Al3GaP2Bi2 in C2 by PET-MAD-S 1.6 (machine-learned potential) → unit cell volume 409.6 Å³, number of formula units Z 2
MnFe2CoNi8 in Pmm2 by PET-OMat-S (machine-learned potential) → unit cell volume (12 atoms) 133.1 Å³
Ba4CdGe6 in P-6m2 by PBE → unit cell volume 339.6 Å³, number of atoms in the cell 11
Cd4P2I3 in Pbca by OFR2 → unit cell volume 2056 Å³, number of atoms in the cell 72, volume per atom 28.56 Å³